Computed values

orthorhombic chromium iron silicide (CrFeSi) [Cmmm] was studied in r²SCAN, where its plasma energy ħω_p equals 2.41 eV, its root mean square (RMS) electron velocity on the Fermi surface equals 2.32 ×10⁵ m/s, its interconnect figure of merit ρλ equals 23.9 ×10⁻¹⁶ Ω m², its lowest Drude plasma frequency equals 0.95 eV, its ħω_p (max) equals 3.28 eV and its product of resistivity and electron mean free path along the most favourable axis equals 17.2 ×10⁻¹⁶ Ω m².

NbTe2 [R3m] was studied in r2SCAN+rVV10, where its plasma energy ħω_p equals 1.67 eV, its root mean square (RMS) electron velocity on the Fermi surface equals 2.65 ×10⁵ m/s, its interconnect figure of merit ρλ equals 51.4 ×10⁻¹⁶ Ω m², its lowest Drude plasma frequency equals 1.01 eV, its ħω_p (max) equals 1.91 eV and its product of resistivity and electron mean free path along the most favourable axis equals 37.4 ×10⁻¹⁶ Ω m².

orthorhombic Sc₆Cu₅Al intermetallic [Cmmm] was studied in r²SCAN, where its plasma energy ħω_p equals 3.60 eV, its root mean square (RMS) electron velocity on the Fermi surface equals 3.64 ×10⁵ m/s, its interconnect figure of merit ρλ equals 14.7 ×10⁻¹⁶ Ω m², its lowest Drude plasma frequency equals 3.50 eV, its ħω_p (max) equals 3.67 eV and its product of resistivity and electron mean free path along the most favourable axis equals 14.1 ×10⁻¹⁶ Ω m².

Within r²SCAN, Ti2CoIr2CuAl2 [P-4m2] is found to have a plasma energy ħω_p of 3.52 eV, a root mean square (RMS) electron velocity on the Fermi surface of 3.39 ×10⁵ m/s, an interconnect figure of merit ρλ of 14.1 ×10⁻¹⁶ Ω m², a lowest Drude plasma frequency of 3.41 eV, a ħω_p (max) of 3.57 eV and a product of resistivity and electron mean free path along the most favourable axis of 13.8 ×10⁻¹⁶ Ω m².

Within r²SCAN, monoclinic lanthanum gallium germanide (La₅Ga₂Ge₅) [C2/m] is found to have a plasma energy ħω_p of 2.02 eV, a root mean square (RMS) electron velocity on the Fermi surface of 2.88 ×10⁵ m/s, an interconnect figure of merit ρλ of 37.6 ×10⁻¹⁶ Ω m², a lowest Drude plasma frequency of 1.84 eV, a ħω_p (max) of 2.30 eV and a product of resistivity and electron mean free path along the most favourable axis of 29.6 ×10⁻¹⁶ Ω m².

Within r2SCAN+rVV10, Au2AlTe3 [Cc] is found to have a plasma energy ħω_p of 2.66 eV, a root mean square (RMS) electron velocity on the Fermi surface of 4.48 ×10⁵ m/s, an interconnect figure of merit ρλ of 33.0 ×10⁻¹⁶ Ω m², a lowest Drude plasma frequency of 2.37 eV, a ħω_p (max) of 3.07 eV and a product of resistivity and electron mean free path along the most favourable axis of 24.1 ×10⁻¹⁶ Ω m².

cubic Y₁₂Pd₆Bi intermetallic [Im-3] was studied in r²SCAN, where its plasma energy ħω_p equals 1.58 eV, its root mean square (RMS) electron velocity on the Fermi surface equals 2.33 ×10⁵ m/s and its interconnect figure of merit ρλ equals 48.6 ×10⁻¹⁶ Ω m².

monoclinic scandium gallium silicide (Sc₄Ga₅Si₂) [P2/m] was studied in r²SCAN, where its plasma energy ħω_p equals 3.65 eV, its root mean square (RMS) electron velocity on the Fermi surface equals 4.52 ×10⁵ m/s, its interconnect figure of merit ρλ equals 17.8 ×10⁻¹⁶ Ω m², its lowest Drude plasma frequency equals 3.25 eV, its ħω_p (max) equals 4.07 eV and its product of resistivity and electron mean free path along the most favourable axis equals 14.8 ×10⁻¹⁶ Ω m².